Calculated properties

When Sr2CaCu2O4Cl2 (space group I4/mmm) is calculated with r²SCAN, the average spin moment m_s per Cu site including the moments it induces is 0.59 μB.
We ran HSE06 on the Sn_Hf defect in a-Hf₃₃.₃₃O₆₆.₆₇ (site average) (remark: this method failed its lab check; a learned potential made the glass; the carrier often lies away from the defect) and found that its (+/0) charge transition level above the VBM is 0.87 eV and its (+/0) charge transition level below the CBM is 4.75 eV.
We ran r²SCAN on crystalline HfTa on amorphous ZrO2 with 2 O/nm² between them (remark: a learned potential made the glass; this method failed its lab check) and found that its effective metal work function is 3.639 eV.
When Sn₃RuMn₁₂ (space group Im3̄m, no. 229) is calculated with r²SCAN, the highest magnetic moment on any atom is 3.67 μB, the μ_0M is 0.00 T, the absolute value of the spin polarization at E_F is 0.00 % and the min(E_non-FM) − E_FM is -145.6 meV per magnetic atom.
We ran HSE06 + spin-orbit coupling on mobile holes (h⁺) in zinc-blende MgSe and found that its thermopower at 300 K for a doping level of 1e+18 cm⁻³ is 595 μV/K, its thermopower at 300 K for a doping level of 1e+19 cm⁻³ is 398 μV/K, its thermopower at 300 K for a doping level of 1e+20 cm⁻³ is 210 μV/K and its thermopower at 300 K for a doping level of 1e+21 cm⁻³ is 77 μV/K.
We ran HSE06 on Ti substituting for Zr in Zr2C (space group P-3m1) (12.5% Ti) and found that its electronic density of states near the Fermi level (within about 0.4 eV) is 0.524 states/eV per atom.
When AuAgF₄ (space group Fddd, no. 70) is calculated with r²SCAN, the dimensionless Fröhlich hole–phonon coupling constant is 10.6 and the effective LO phonon energy ħω_LO is 21 meV.
We ran rev-vdW-DF2 on CrF₅ (space group C2/m, no. 12) and found that its largest atomic spin magnetic moment is 0.956 μB.
When Al₂Pd₉Zr (space group P4/mmm, no. 123) is calculated with r²SCAN, the imaginary dielectric function ε_2 (interband only) at 0.5 eV is 52, the imaginary dielectric function ε_2 (interband only) at 0.75 eV is 44, the imaginary dielectric function ε_2 (interband only) at 1 eV is 28, the imaginary dielectric function ε_2 (interband only) at 1.25 eV is 22, the imaginary dielectric function ε_2 (interband only) at 1.5 eV is 28 and the imaginary dielectric function ε_2 (interband only) at 2 eV is 33.
When half-Heusler BiCuMg is calculated with HSE06, the calculated band gap is 0.00 eV.
We ran LAK on rutile CoF₂ and found that its lattice parameter along the a axis is 4.697 Å and its c is 3.222 Å. Experiment gives it a = 4.7, c = 3.19 Å (rutile).
When AlGaInBSb₄ (space group I4̄, no. 82) is calculated with PET-OMAD-S (machine-learned potential) (remark: without LO-TO splitting), the ω_max(Γ) is 492 cm^-1.
When MgHfN2 (space group R-3m) is calculated with r²SCAN, the per-axis rms displacement of Mg atoms from equilibrium at 0 K is 0.051 Å, the per-axis rms displacement of Hf atoms from equilibrium at 0 K is 0.027 Å and the per-axis rms displacement of N atoms from equilibrium at 0 K is 0.050 Å.
When Zn₈IrMg₃ (space group R3m, no. 160) is calculated with r²SCAN, the calculated band gap is 0.00 eV.
When Co₂Bi₂O₇ (space group Fd3̄m, no. 227) is calculated with r2SCAN+U, the optical reflectivity R at 450 nm is 21 %, the optical reflectivity R at 550 nm is 21 %, the optical reflectivity R at 633 nm is 38 % and the optical reflectivity R at 650 nm is 40 %.
When YSe₂ (space group Immm, no. 71) is calculated with r2SCAN+rVV10, the hole effective mass along b is 0.22 mₑ, the m*_h,a is 0.49 mₑ and the hole effective mass along c is 2.6 mₑ.
We ran r²SCAN on AgErS₂ (space group I4₁md, no. 109) and found that its average net Bader charge per Ag atom is 0.46 e, its average net Bader charge per Er atom is 1.99 e and its average net Bader charge per S atom is -1.23 e.
We ran r²SCAN on the S_As–Te_As complex in GaAs and found that its pair binding energy for S_As• + Te_As• → (S_As-Te_As)•• (> 0 is attractive) is -0.26 eV.
We ran r2SCAN+rVV10 with HSE06 band edges on a film of LiO(101̄0) (P6₃/mmc) on AlN(101̄0) (P6₃mc) and found that its VBO (LiO relative to AlN) is -0.131 eV and its CBO (LiO relative to AlN) is -1.41 eV.
When Ag₅AsSe₆ (space group C2/m, no. 12) is calculated with r²SCAN, the density of states at the Fermi level is 0.52 per eV per atom.
When (NH₄)₂Ni(H₂P₂O₇)₂·2H₂O (space group P1̄, no. 2) is calculated with r2SCAN+U+rVV10, the magnetic moment on the nickel atom is 1.74 μB.
We ran r2SCAN+rVV10 on P63/mmc LaSeF(0001) on Fm-3m Rb2PbCl6(111) and found that its interface separation energy is 0.438 J/m^2, its minimum interfacial distance is 2.79 Å and its interfacial dipole shift is -2.24 eV.
We ran r2SCAN+rVV10+SOC on a 2D form of PbAt₂ (space group R3̄m, no. 166) (1L) and found that its cleavage energy E_cl is 0.23 J/m^2.
When CePuP2 (space group R-3m) is calculated with r²SCAN, the Fermi-level density of states g(E_F) in the presence of SOC is 1.58 per eV per atom.